At the DFT (r2SCAN) level, hafnium germanate (P4̄m2) shows an electron effective mass of 0.29 m_e.

According to DFT (r2SCAN), Sc3ZrPt4 (I4/mmm) has an electrons per atom (filled shells, Sc 3d) of 1.8, a band centre from the Fermi level (filled shells, Sc 3d) of -3.08 eV, an electrons per atom (filled shells, Zr 4d) of 3.0, a band centre from the Fermi level (filled shells, Zr 4d) of -3.32 eV, an electrons per atom (filled shells, Pt 5d) of 9.0 and a band centre from the Fermi level (filled shells, Pt 5d) of -3.91 eV.

At the r²SCAN+rVV10 level, Hf₇N₈ (P1̄) shows an elongation of the equilibrium shape of 1.02, a flatness of the equilibrium shape of 1.042, a share of the equilibrium shape on its main form of face of 29 %, a mean surface energy of the equilibrium shape of 1.93 J/m², a formation energy of a 5 nm particle of -1.778 eV per atom and a sphericity of the equilibrium shape of 0.84.

At the rVV10 level, Sn₃Te₄ (P2₁/c) shows a density of states within about 0.4 eV of the Fermi level of 0.563 states/eV per atom, a shear modulus (Hill average) of 13.23 GPa, a Young's modulus (Hill average) of 34.75 GPa and a Poisson's ratio (Hill average) of 0.314.

According to MACE-MPA-0 (machine-learned potential), CsIn₃Br₄ (Cmmm) has a lowest optical phonon at the zone centre (negative if imaginary) of -48.15 cm⁻¹.

At the DFT (PBEsol) level, Fe7Ni (Im-3m) shows a plasma energy (carriers by spin, majority) of 4.9 eV, a states at Fermi level (carriers by spin, majority) of 0.44 per eV per atom, an electron phonon coupling lambda (carriers by spin, majority) of 0.22, a transport electron phonon coupling (carriers by spin, majority) of 0.22, a plasma energy (carriers by spin, minority) of 2.1 eV and a states at Fermi level (carriers by spin, minority) of 0.57 per eV per atom.

At the DFT (r2SCAN) level, Mg₂Zn₂Al (100) (P4/mbm) (slab thickness = 9.9 Å) shows a mean distance to the nearest neighbour of 2.595 Å, a distance between the film's outermost nuclei of 8.293 Å and a shortest distance between two atoms of 2.483 Å.

According to DFT (r2SCAN), tetragonal calcium titanium oxide (112) (I4/mcm) has a surface energy of 1.19 J/m2.